Calculated properties

According to MEAM (force field), SiC in Cm has a unit cell volume of 171.7 Å³, a number of atoms in the cell of 16 and a volume per atom of 10.73 Å³. At the LDA level, NiAl4 in I4/mmm shows a unit cell volume (Z = 2) of 139.0 Å³.